Calculated properties

crystal & symmetry & method & remark & net moment m per formula unit [μB] \\
\hline
LiGdAg8Cd2Sn4Se8S8 & C2 & r²SCAN+rVV10 & the magnetic order is undecided & 7.00 \\
hexagonal Ba$_3$Bi$_2$MgO$_9$ & P6$_3$/mmc & r²SCAN & - & 0.00 \\
tetragonal Ag$_2$MgO$_2$ & P4$_1$2$_1$2 & r²SCAN & - & 0.00 \\
tetragonal As$_4$S$_4$ & I$\bar{4}$2m & r²SCAN+rVV10 & - & 0.00 \\
Sc3PbO & Pm-3m & GGA-PBE & - & 0.00 \\
orthorhombic KNaMoO$_4$ & Pnma & HSE & - & 0.00 \\
trigonal WVMo$_2$Te$_8$ & P3m1 & rev-vdW-DF2 & another spin order may be lower & 0.85 \\
tetragonal Nb$_3$Si$_2$ & P4/mbm & r²SCAN & - & 0.00 \\
Mg5Pd4Fe & P4/mmm & HSE & another spin order may be lower & 2.94 \\
monoclinic Cs$_7$AuSn$_8$I$_8$O$_{48}$ & C2 & r²SCAN & - & 0.00 \\
triclinic V(OH)$_3$ & P$\bar{1}$ & r²SCAN+U & - & 2.00 \\
hexagonal Li$_2$BaPb$_3$ & P6/mmm & GGA-PBEsol & - & 0.00 \\
rhombohedral YI$_3$ & R$\bar{3}$ & r²SCAN+D4 & - & 0.00 \\
triclinic Li$_2$CoFe$_3$O$_6$ & P1 & r²SCAN+U & - & 1.00 \\
monoclinic CuC$_2$N$_2$S$_2$ & C2/m & HSE & another spin order may be lower & 1.00 \\
rhombohedral HgGa$_4$Sb$_4$Te & R3m & HSEsol & - & 0.00 \\
orthorhombic SrCaPd$_{10}$H & Cmmm & r²SCAN+rVV10 & - & 0.00 \\
Hf7ZrO16 & P-1 & r²SCAN & - & 0.00 \\
hexagonal KTaS$_3$ & P6$_3$mc & r²SCAN & - & 0.00 \\
olivine MgFeSiO$_4$ & - & r²SCAN & - & 0.00 \\
Nb2Mo2Se5Te3 & P3m1 & mTASK & another spin order may be lower & 1.97 \\
tetragonal Ti$_{16}$N$_{15}$ & P4/mmm & r²SCAN & - & 0.00 \\
tetragonal Ca$_3$HgTl & I4mm & GGA-PBEsol & - & 0.00 \\
BaCu2O4 & I41/a & r²SCANh & - & 0.00 \\
MnPdGe2 & P31m & r²SCAN & the magnetic order is undecided & 3.7 \\
LaMn4Si2 & P42/mnm & r²SCAN & - & 0.00 \\
tetragonal LiScO$_2$ & I4$_1$/amd & r²SCAN+rVV10 & - & 0.00 \\
Ni5PdFe2 & I4/mmm & r²SCAN & another spin order may be lower & 10.29 \\
orthorhombic MnFe$_2$Pb$_3$ & Cmmm & MS1 & another spin order may be lower & 8.77 \\
triclinic Fe$_7$O$_{10}$ & P$\bar{1}$ & r²SCAN+U & the magnetic order is undecided & 6.00 \\
triclinic Ti$_2$Ta$_4$V & P$\bar{1}$ & r²SCAN & - & 0.00 \\
Zn$_2$SiO$_4$-III & Pnma & r²SCANh & - & 0.00 \\